With r2SCAN, we obtain for Rb$_{2}$HgPdF$_{6}$ (No. 14) a conventional cell volume of 343.8 Å³ and a number of atoms in the cell of 20.
Calculations on Ba$_{3}$(AsO$_{4}$)$_{2}$ (No. 166) with HSE06 yield a unit cell volume (hexagonal axes) of 619.7 Å³, a number of formula units Z of 3 and a volume per atom of 15.89 Å³.
With PBEsol, we obtain for Sr$_{2}$Al$_{3}$Zn (No. 166) a unit-cell volume (hexagonal axes, Z = 3) of 405.1 Å³ and a volume per atom of 22.50 Å³.
Calculations on SrMg$_{3}$SnN$_{4}$ (No. 8) with r2SCAN+rVV10 yield a unit cell volume (18 atoms) of 252.2 Å³.
With r2SCAN, we obtain for Fe$_{4}$Co (No. 69) a volume of the unit cell (Z = 4) of 230.8 Å³.
With rev-vdW-DF2, we obtain for TlBiO$_{2}$ (No. 160) a conventional cell volume (hexagonal axes) of 220.8 Å³, a number of formula units Z of 3 and a volume per atom of 18.40 Å³.
Calculations on Pb$_{2}$SeTe (No. 166) with PBE yield a unit cell volume (hexagonal axes) of 395.7 Å³, a number of formula units Z of 3 and a volume per atom of 32.97 Å³.
With PBEsol, we obtain for U$_{2}$Ni$_{2}$In (No. 127) a volume of the conventional unit cell of 182.2 Å³ and a number of atoms in the cell of 10.
Calculations on WRuIr$_{2}$ (No. 139) with r2SCAN+rVV10 yield a unit cell volume (Z = 2) of 113.9 Å³.
Calculations on CeCuGe (No. 194) with PET-OMat-S (machine-learned potential) yield a volume of the conventional unit cell of 123.5 Å³ and a number of formula units Z of 2.
With r2SCAN+U+rVV10, we obtain for BiFeO$_{4}$ (No. 109) a volume of the unit cell of 289.0 Å³ and a number of formula units Z of 4.
Calculations on In$_{5}$Al$_{3}$P$_{4}$As$_{4}$ (No. 8) with r2SCAN yield a unit-cell volume of 796.4 Å³ and a number of formula units Z of 2.
Calculations on PtGaGe (No. 216) with PET-OMat-S (machine-learned potential) yield a cell volume (Z = 4) of 220.2 Å³ and a volume per atom of 18.35 Å³.
Calculations on cubic perovskite BaTiO$_{3}$ with PBEsol yield a unit-cell volume (5 atoms) of 63.10 Å³.
With SevenNet-l3i5 (machine-learned potential), we obtain for Ca$_{2}$Bi$_{2}$SbPO$_{8}$ (No. 8) a cell volume (28 atoms) of 507.2 Å³.
With PET-OMAD-S (machine-learned potential), we obtain for Y2RhGa3 (P63/mmc) a volume of the conventional unit cell of 217.3 Å³ and a number of formula units Z of 2.
Calculations on Na2ThBr3Cl3 (P31m) with HSE06+D3(BJ) yield a unit cell volume of 264.3 Å³, a number of formula units Z of 1 and a volume per atom of 29.36 Å³.
Calculations on HgZnSi$_{2}$Bi$_{4}$ (No. 82) with HSE12s yield a cell volume of 512.9 Å³ and a number of atoms in the cell of 16.
With r2SCAN, we obtain for HfTa$_{15}$O$_{35}$ (No. 38) a volume of the unit cell of 1308 Å³ and a number of atoms in the cell of 102.
With MACE-MPA-0 (machine-learned potential), we obtain for CoSe (Cmcm) a volume of the conventional unit cell of 120.1 Å³ and a number of atoms in the cell of 8.
With PET-OMat-S (machine-learned potential), we obtain for Mn6AgZnN2 (P4/mmm) a unit cell volume (10 atoms) of 119.5 Å³.
With HSE06, we obtain for Ti$_{2}$PdSiGe (No. 26) a cell volume V (10 atoms) of 150.7 Å³.
With PBEsol, we obtain for Hf$_{2}$MoC$_{2}$N (No. 107) a volume of the conventional unit cell (12 atoms) of 134.8 Å³.
Calculations on La2Pt4InCd3 (P-4m2) with r2SCAN yield a volume of the conventional unit cell of 223.3 Å³ and a number of formula units Z of 1.